DFT results

With r²SCAN with HSE06 band edges, we obtain for N(O) in BaZnP₂O₇ (P-1) (2i site at (0.27, 0.63, 0.09), under the growth conditions most favorable for the defect) an energy of formation for net charge +1 with the electron chemical potential at the VBM of 1.74 eV, an energy of formation for net charge 0 with the electron chemical potential at the VBM of 2.22 eV and an energy of formation for net charge -1 with the electron chemical potential at the VBM of 4.59 eV.

With optB88-vdW, we obtain for LiVF₆ (C2/m) (uniaxially strained by -1.2% along [001]) a computed bandgap of 3.04 eV.

With r²SCAN+U+rVV10, we obtain for MnGe₃Cl₈ (P1) a NN Ge–Cl separation of 2.32 angstrom and a NN Mn–Cl separation of 2.48 angstrom.

With r²SCAN, we obtain for BaSr₂RhO₆ (P2₁/c) an energy above the convex hull of 92 meV atom⁻¹, a cohesive energy per atom of 4.90 eV per atom and a volumetric mass density of 5.47 g/cm³.

Calculations on C12H14FeN2O2S2 (P-1) with r²SCAN+rVV10 yield an electron band mass of 8.80 m_0.

Calculations on Cs₂Na₃InO₄ (P2₁/c) with r²SCAN yield a 5p orbital population per Cs atom (occupied states) of 5.9, a centroid of the occupied Cs 5p PDOS (E_VBM = 0) of -7.92 eV, a 5s orbital population per In atom (occupied states) of 0.8, a centroid of the occupied In 5s PDOS (E_VBM = 0) of -5.29 eV, a 5p orbital population per In atom (occupied states) of 0.9 and a centroid of the occupied In 5p PDOS (E_VBM = 0) of -1.61 eV.

Calculations on the Sn(Si)–Hᵢ complex in Si with HSE (remark: shallow levels aren't counted) yield a most positive stable net charge of 1 e and a lowest stable charge state of -1 e.

Calculations on Ca₂ScCrO₆ (P2₁/c) with HSE yield a computed direct gap Eg^dir of 1.79 eV.

Calculations on Ag4SiP8 (I41/a) with r²SCAN yield an energy above the convex hull of 7 meV atom⁻¹, a cohesive energy per atom of 3.40 eV per atom and a volumetric mass density of 4.77 g/cm³.

With r²SCAN, we obtain for the (110) surface of Pu2Pt2In (P4/mbm) (ending in half a plane of In over Pu) a change in distance of the outermost In atoms from the slab midplane on relaxation of -0.10 angstrom.

Calculations on Sr₄N₂S (Cmcm) with r²SCAN yield a c-axis electron effective mass of 0.33 m_0, an electron m* (∥ b) of 0.37 m_0 and an electron effective mass along the a axis of 0.37 m_0.

Calculations on SrZnNiF₆ (P-31c) with r²SCAN+U yield an average vibrational frequency of the strontium atoms of 136 cm^-1, an average vibrational frequency of the zinc atoms of 193 cm^-1, an average vibrational frequency of the nickel atoms of 237 cm^-1 and an average vibrational frequency of the fluorine atoms of 278 cm^-1.